Computed values

Compound & Space group & Method & Result \\
\hline
Pu$_{3}$PO$_{3}$ & R-3 & HSE06 & calculated band gap 0.16 eV \\
ordered Hg$_{0.4}$Zn$_{0.6}$S$_{0.4}$Te$_{0.6}$ & R3m & PET-OMat-S (machine-learned potential) & modulus of rigidity (Hill average) 17.16 GPa; aggregate Young's modulus Y (VRH) 45.51 GPa; C11 67.21 GPa; C12 29.71 GPa; C13 28.30 GPa; C33 87.29 GPa \\